First-principles data

tetragonal Mg3Pd12Sc [No. 123] by r2SCAN => shear modulus of elasticity 44.8 GPa, Young modulus 122 GPa, Poisson's ratio 0.36, ρ 9.45 g cm⁻³, hydrostatic bulk modulus 147 GPa, universal elastic anisotropy index 1.8
Cu2RhSn [P4/mmm] by r2SCAN => shear modulus of elasticity 58.2 GPa, Young modulus 156 GPa, Poisson's ratio 0.34, ρ 10.2 g cm⁻³, hydrostatic bulk modulus 163 GPa, universal elastic anisotropy index 0.53